First-principles data

| Crystal | Space group | Method | Colour CIELAB (L*) | Colour CIELAB (a*) | Colour CIELAB (b*) | Colour CIELAB (C*) |
|---|---|---|---|---|---|---|
| SrCaMg2 | P4/mmm | DFT (r2SCAN) | 81 | -3 | -1 | 3 |
| monoclinic GaPdSr2N | P2_1/m, monoclinic | DFT (r2SCAN) | 65 | 9 | 5 | 10 |
| monoclinic Ga7Ba | C2/m, monoclinic | DFT (r2SCAN) | 86 | 0.00 | 1 | 1 |
| trigonal AuPtSc2Ge2 | P3m1, trigonal | DFT (r2SCAN) | 76 | 1 | -2 | 2 |
| monoclinic Pd3La2Si2 | C2/m, monoclinic | DFT (r2SCAN) | 75 | 5 | 1 | 5 |
| rhombohedral Ta2CSb2 | R-3m, rhombohedral | r²SCAN+rVV10 | 77 | -2 | 3 | 4 |
| tetragonal AgRhLa2C | P4/mmm, tetragonal | DFT (r2SCAN) | 80 | -4 | 9 | 10 |
| Y3CuS | Pnma | DFT (r2SCAN) | 73 | 0.00 | 14 | 14 |
| cubic Fe4MnHf | F-43m, cubic | DFT (r2SCAN) | 82 | 0.00 | 5 | 5 |
| Sc6RhSb2 | P-62m | DFT (r2SCAN) | 67 | 6 | -2 | 6 |
| tetragonal RhSrGe | P4/nmm, tetragonal | r²SCAN+rVV10 | 72 | 6 | 13 | 15 |
| trigonal Sn7CuZr10 | P-31m, trigonal | DFT (r2SCAN) | 75 | -1 | 3 | 3 |
| Ca3Cd2Tl | Cmmm | DFT (r2SCAN) | 80 | 3 | -1 | 3 |
| orthorhombic PtPd3Fe2 | Cmmm, orthorhombic | DFT (r2SCAN) | 83 | 0.00 | 0.00 | 0.00 |
| cubic AlMgCaBa | F-43m, cubic | DFT (r2SCAN) | 83 | -5 | 1 | 5 |
| orthorhombic In3Zr3Hf2 | Immm, orthorhombic | DFT (r2SCAN) | 78 | 1 | 4 | 4 |
| tetragonal Pt5Zr3 | P4/mmm, tetragonal | DFT (r2SCAN) | 70 | 0.00 | -3 | 3 |
| tetragonal Ir2Mg2Si | P4/mbm, tetragonal | DFT (r2SCAN) | 77 | -4 | 4 | 5 |
| orthorhombic Ga2Ag4Y | Cmmm, orthorhombic | DFT (r2SCAN) | 85 | -2 | 14 | 14 |
| cubic Cu2V3N | P4_132, cubic | DFT (r2SCAN) | 82 | 1 | 4 | 4 |
| monoclinic RhBa3C4 | C2/m, monoclinic | DFT (r2SCAN) | 66 | -2 | 5 | 6 |
| monoclinic LaAsO | P2_1/m, monoclinic | DFT (r2SCAN) | 53 | 0.00 | -12 | 12 |
| tetragonal FeCo2Ge | P4/mmm, tetragonal | DFT (r2SCAN) | 80 | -1 | 4 | 4 |
| hexagonal MnTaP | P-62m, hexagonal | DFT (r2SCAN) | 79 | 0.00 | 2 | 3 |